Calculated properties

PBEsol+DMFT run on NbPdAl (I4mm, no. 107), using the NbPdGa cell parameters finished: largest persistent d-electron local moment in the paramagnet = 0.091 μB, maximum instantaneous local moment of a d shell = 1.749 μB, quasiparticle mass enhancement factor m*/mb = 1.083
r2SCAN+rVV10 run on CsRbSnTe2Se (C2/m) finished: 5p orbital population per Cs atom (occupied states) = 6.0, cesium 5p band centre (filled states only, valence band top at zero) = -8.07 eV, 4p orbital population per Rb atom (occupied states) = 6.0, rubidium 4p band centre (filled states only, valence band top at zero) = -10.83 eV, 5s orbital population per Sn atom (occupied states) = 1.3, tin 5s band centre (filled states only, valence band top at zero) = -7.72 eV
r2SCAN with HSE06 band edges run on pseudowollastonite (CaSiO3) (C2/c), Cl on O's site, site 8f at 0.15 0.15 0.19 finished: (+1/-1) thermodynamic transition level above the valence band edge = 4.72 eV, (+1/-1) thermodynamic transition level below the conduction band edge = 1.81 eV
DFT-r2SCAN run on MgAl6O10 (Cm) finished: heat of formation = -3.2 eV per atom